Simulation summary

ZnSe (zinc selenide), (001)-plane biaxial strain: +2.4% / GGA-PBE / ΔE vs. the undeformed cell: 5.588 meV per atom